* Pb3GeO5 (space group P21), mobile holes (h⁺): r2SCAN+SOC maximum power factor divided by relaxation time at 300 K 7.8 ×10¹⁰ W/(m K² s), maximum power factor divided by relaxation time at 600 K 16 ×10¹⁰ W/(m K² s), maximum power factor divided by relaxation time at 900 K 21 ×10¹⁰ W/(m K² s)